crystal & symmetry & system & method & surface IP [eV] \\
\hline
MgZrN2 & I41/amd & (001) surface, ending in N over MgZr, from the bulk band edges & HSE06 & 4.8 \\
ordered Ba$_{1.5}$Sr$_{0.5}$C$_{3}$ & P$\bar{1}$, triclinic & (010) face & r2SCAN+rVV10 & 1.4 \\
Ca$_{7}$CuPt$_{2}$O$_{12}$ & C2, monoclinic & (001) face, outermost layer Ca, subsurface O, from the bulk band edges & HSE06 & 5.0 \\
CrVO4-type VPO4 & Cmcm & (112) surface, ending in O over O, from the bulk band edges & HSE06 & 7.6 \\
ordered Ba$_{0.25}$Sr$_{0.75}$O & Pm$\bar{3}$m, cubic & (210) face, outermost layer Sr$_{2}$O$_{2}$, subsurface BaSrO$_{2}$, from the bulk band edges & r2SCAN & 3.2 \\
NiVO3 & P-1 & (10-1) surface, ending in O over 2 O, from the bulk band edges & r2SCAN+U & 5.7 \\
BaTa$_{2}$O$_{6}$ & C2/m, monoclinic & (110) face, slab thickness = 14.3 Å & LDA & 6.7 \\
Al$_{2}$CO & I$\bar{4}$2d, tetragonal & (110) face, slab thickness = 7.8 Å & r2SCAN & 5.0 \\